Calculated properties

| Crystal | Space group | Functional | Remark | Formation enthalpy [eV/atom] |
|---|---|---|---|---|
| TiV5Al2C4 | P3m1, trigonal | optB88-vdW | doubtful: it includes the strain energy of another functional's geometry | -0.63 |
| MnNb4O12 | P1, triclinic | r²SCAN+U | - | -2.74 |
| Sc2B3C | Pmm2 | r2SCAN meta-GGA | - | -0.81 |
| BaNbAs | P4/nmm, tetragonal | r²SCAN+rVV10 | - | -0.88 |
| TaRuFeIn | F-43m, cubic | HSE06 hybrid DFT | - | -0.07 |
| IrB | Pnma | DFT (PBEsol) | - | -0.21 |
| Li2AlVO4 | P-1, triclinic | r²SCAN+U | - | -2.74 |
| Cs2KAu3C6 | C2/m, monoclinic | GAM | - | 0.16 |